compound; space group; system; functional; result
Ga2Te5; I4/m; +1.5% uniaxial strain along [100]; MACE-MPA-0 (machine-learned potential); lowest zone-centre optic mode frequency (negative when imaginary) 53.38 cm⁻¹
BaLaP2Pd2; P-3m1; -; PBEsol; lowest zone-centre optic mode frequency (negative when imaginary) 69.00 cm⁻¹
Nb6TaZn; Pm-3; -; MACE-MPA-0 (machine-learned potential); lowest zone-centre optic mode frequency (negative when imaginary) 84.69 cm⁻¹
Mo2RuV3; P4/mmm; -; PET-OMAD-S (machine-learned potential); lowest zone-centre optic mode frequency (negative when imaginary) 99.49 cm⁻¹
Se2Ti; R3m; -; LDA; lowest zone-centre optic mode frequency (negative when imaginary) 85.20 cm⁻¹
Ga5BSb6; Pmm2; -; r2SCAN; "lowest zone-centre optic mode frequency (negative when imaginary) 46.41 cm⁻¹; Tr(κL)/3 at 300 K 21.54 W/mK; isotropic average of the lattice thermal conductivity tensor at 300 K in the absence of isotopic disorder 21.99 W/mK"
LaTiRh2Zn; I-4m2; on the lattice of LaTiPt2Zn; HSE06; lowest zone-centre optic mode frequency (negative when imaginary) 73.31 cm⁻¹
ILaN2Sn; P2_1/m; at 2 GPa; PBEsol; lowest zone-centre optic mode frequency (negative when imaginary) 52.71 cm⁻¹
Ca2MnO3; Immm; -; CHGNet 0.3.0 (machine-learned potential); lowest zone-centre optic mode frequency (negative when imaginary) -82.17 cm⁻¹
CuGaO6Si2; R32; -; HSE06; lowest zone-centre optic mode frequency (negative when imaginary) -179.7 cm⁻¹
BCr; Cmcm; +1.5% shear strain between [001] and [010]; PBEsol; lowest zone-centre optic mode frequency (negative when imaginary) 285.1 cm⁻¹
Bi2O2Se; I4/mmm; +4.5% shear strain between [001] and [110]; PBEsol; lowest zone-centre optic mode frequency (negative when imaginary) 50.21 cm⁻¹
B7Bi3P2Sb2; R3m; -; r2SCAN; lowest zone-centre optic mode frequency (negative when imaginary) 42.35 cm⁻¹
AlCu2Ni2; I4/mmm; +1% biaxial strain in the (001) plane; PBEsol; lowest zone-centre optic mode frequency (negative when imaginary) 164.9 cm⁻¹
Bi2Te3; P2_1/m; -; HSE06; lowest zone-centre optic mode frequency (negative when imaginary) 33.97 cm⁻¹
CaGe4Ir4Sr; Cmmm; +0.5% biaxial strain in the (001) plane; PET-OMat-S (machine-learned potential); lowest zone-centre optic mode frequency (negative when imaginary) 69.11 cm⁻¹
Al3Mg3PtSi2; P-62m; -; PET-OMat-S (machine-learned potential); lowest zone-centre optic mode frequency (negative when imaginary) 137.0 cm⁻¹
NNbZr; P4/nmm; -; PBEsol; lowest zone-centre optic mode frequency (negative when imaginary) 106.8 cm⁻¹
BrI2InPb; Cm; on the lattice of InSnI2Br; PBEsol; "lowest zone-centre optic mode frequency (negative when imaginary) 12.95 cm⁻¹; mean high-frequency relative permittivity 7.368; directionally averaged long-wavelength refractive index 2.715"
GaInMn2; P4/mmm; -; HSE06; lowest zone-centre optic mode frequency (negative when imaginary) 75.51 cm⁻¹
PtSSe; P-3m1; -; rVV10; lowest zone-centre optic mode frequency (negative when imaginary) 33.20 cm⁻¹
AsEu2P3Pd4; Amm2; -; PET-OMat-S (machine-learned potential); lowest zone-centre optic mode frequency (negative when imaginary) 65.70 cm⁻¹
C3Sc2Ti4; C2/m; on the lattice of Zr4Sc2C3; PBEsol; lowest zone-centre optic mode frequency (negative when imaginary) 158.4 cm⁻¹
SrGeCl6; Fm-3m; -; PBEsol; "lowest zone-centre optic mode frequency (negative when imaginary) -51.25 cm⁻¹; mean high-frequency relative permittivity 2.818; directionally averaged long-wavelength refractive index 1.679; signed birefringence (nε − nω) 0.000"